Q: What does r²SCAN give for Y2Ni3RhGe4 [P-4m2]?
A: The 4s orbital population per Ge atom (occupied states) is 1.4, the centre of gravity of the occupied Ge 4s states with respect to the Fermi energy is -9.35 eV, the 4p orbital population per Ge atom (occupied states) is 3.0 and the centre of gravity of the occupied Ge 4p states with respect to the Fermi energy is -3.69 eV.

Q: What does r2SCAN+rVV10 give for rhombohedral PtTi3S8 [R-3m, #166]?
A: The 5d orbital population per Pt atom (occupied states) is 8.2, the Pt 5d-band center vs. VBM (occupied states) is -4.49 eV, the 3d orbital population per Ti atom (occupied states) is 2.6, the Ti 3d-band center vs. VBM (occupied states) is -3.24 eV, the 3p orbital population per S atom (occupied states) is 4.5 and the S 3p-band center vs. VBM (occupied states) is -2.98 eV.

Task: estimate the r2SCAN+U result for BiCrTaO6 [Cmm2].
Answer: 6s orbital population per Bi atom (occupied states) 1.4, Bi 6s-band center vs. VBM (occupied states) -8.87 eV, 6p orbital population per Bi atom (occupied states) 1.1, Bi 6p-band center vs. VBM (occupied states) -5.31 eV, 3d orbital population per Cr atom (occupied states) 4.0 and Cr 3d-band center vs. VBM (occupied states) -2.77 eV

Task: estimate the r2SCAN+rVV10 result for orthorhombic Na3Sr2YbBi3 [Amm2, #38].
Answer: 5d orbital population per Yb atom (occupied states) 1.4, 4f orbital population per Yb atom (occupied states) 13.9, 6s orbital population per Bi atom (occupied states) 1.7, centre of gravity of the occupied Bi 6s states with respect to the Fermi energy -11.04 eV and 6p orbital population per Bi atom (occupied states) 4.6

Task: estimate the r²SCAN result for monoclinic FeNi2 [C2/m, #12].
Answer: 3d orbital population per Fe atom (occupied states) 6.6, centre of gravity of the occupied Fe 3d states with respect to the Fermi energy -3.36 eV, 3d orbital population per Ni atom (occupied states) 8.8 and centre of gravity of the occupied Ni 3d states with respect to the Fermi energy -2.40 eV

Q: What does r²SCAN give for tetragonal Ca2InSnN [P4/mmm, #123]?
A: The 5s orbital population per In atom (occupied states) is 1.2, the centre of gravity of the occupied In 5s states with respect to the Fermi energy is -5.37 eV, the 5p orbital population per In atom (occupied states) is 1.6, the centre of gravity of the occupied In 5p states with respect to the Fermi energy is -2.97 eV, the 5s orbital population per Sn atom (occupied states) is 1.6 and the centre of gravity of the occupied Sn 5s states with respect to the Fermi energy is -6.83 eV.

Task: estimate the r²SCAN result for kesterite copper zinc silicon selenide.
Answer: 3d orbital population per Cu atom (occupied states) 9.8, Cu 3d-band center vs. VBM (occupied states) -1.76 eV, 3d orbital population per Zn atom (occupied states) 10, Zn 3d-band center vs. VBM (occupied states) -7.38 eV, 3p orbital population per Si atom (occupied states) 2.2 and 4p orbital population per Se atom (occupied states) 4.8

Q: What does r²SCAN give for monoclinic Ca4Nb2O9 [P2_1/c, #14]?
A: The 4d orbital population per Nb atom (occupied states) is 2.6, the Nb 4d-band center vs. VBM (occupied states) is -3.24 eV, the 2p orbital population per O atom (occupied states) is 5.1 and the O 2p-band center vs. VBM (occupied states) is -1.69 eV.

Task: estimate the r²SCAN result for cubic LaPt4Si12 [Im-3, #204].
Answer: 3p orbital population per Si atom (occupied states) 2.7 and centre of gravity of the occupied Si 3p states with respect to the Fermi energy -3.47 eV

Q: What does r²SCAN give for hexagonal Rh6ZnAs4 [P-6m2, #187]?
A: The 4p orbital population per As atom (occupied states) is 3.4 and the centre of gravity of the occupied As 4p states with respect to the Fermi energy is -5.11 eV.

Task: estimate the r²SCAN result for WRh8 [I4/mmm].
Answer: 5d orbital population per W atom (occupied states) 4.7, centre of gravity of the occupied W 5d states with respect to the Fermi energy -3.52 eV, 4d orbital population per Rh atom (occupied states) 8.2 and centre of gravity of the occupied Rh 4d states with respect to the Fermi energy -3.02 eV

Task: estimate the r²SCAN result for tetragonal ThNi2Ge2 [I4/mmm, #139].
Answer: 6d orbital population per Th atom (occupied states) 2.9, centre of gravity of the occupied Th 6d states with respect to the Fermi energy -2.90 eV, 5f orbital population per Th atom (occupied states) 0.5, centre of gravity of the occupied Th 5f states with respect to the Fermi energy -2.01 eV, 3d orbital population per Ni atom (occupied states) 8.9 and centre of gravity of the occupied Ni 3d states with respect to the Fermi energy -2.01 eV

Q: What does r²SCAN give for tetragonal TiMo5Si2 [P-4m2, #115]?
A: The 3d orbital population per Ti atom (occupied states) is 3.0, the centre of gravity of the occupied Ti 3d states with respect to the Fermi energy is -2.11 eV, the 4d orbital population per Mo atom (occupied states) is 5.3, the centre of gravity of the occupied Mo 4d states with respect to the Fermi energy is -2.82 eV, the 3p orbital population per Si atom (occupied states) is 2.9 and the centre of gravity of the occupied Si 3p states with respect to the Fermi energy is -4.08 eV.

Task: estimate the r²SCAN result for monoclinic Ca3ThPu2N6 [C2/m, #12].
Answer: 5f orbital population per Pu atom (occupied states) 4.9, Pu 5f-band center vs. VBM (occupied states) -1.48 eV, 2p orbital population per N atom (occupied states) 4.2 and N 2p-band center vs. VBM (occupied states) -2.45 eV

Task: estimate the r²SCAN result for orthorhombic La2PdSi [Amm2, #38].
Answer: 5d orbital population per La atom (occupied states) 2.0, centre of gravity of the occupied La 5d states with respect to the Fermi energy -1.99 eV, 4f orbital population per La atom (occupied states) 0.2, centre of gravity of the occupied La 4f states with respect to the Fermi energy -1.57 eV, 4d orbital population per Pd atom (occupied states) 9.2 and centre of gravity of the occupied Pd 4d states with respect to the Fermi energy -3.43 eV

Task: estimate the r²SCAN result for orthorhombic Mn3Ni2Pt3 [Immm, #71].
Answer: 3d orbital population per Mn atom (occupied states) 5.5, centre of gravity of the occupied Mn 3d states with respect to the Fermi energy -3.28 eV, 3d orbital population per Ni atom (occupied states) 8.9, centre of gravity of the occupied Ni 3d states with respect to the Fermi energy -1.62 eV, 5d orbital population per Pt atom (occupied states) 9.1 and centre of gravity of the occupied Pt 5d states with respect to the Fermi energy -3.76 eV